* Na5Hf2F13 (C2/m, no. 12), substitutional Mg on the Na site (Mg_Na), site 4i at 0.16 0 0.43, in the growth that favours it most: r2SCAN with HSE06 band edges (remark: further charges may be stable) defect formation energy ΔHD,q (q = +1, EF = EV) -6.03 eV, defect formation energy ΔHD,q (q = 0, EF = EV) 0.89 eV, defect formation energy ΔHD,q (q = -1, EF = EV) 10.13 eV, defect formation energy ΔHD,q (q = -2, EF = EV) 19.20 eV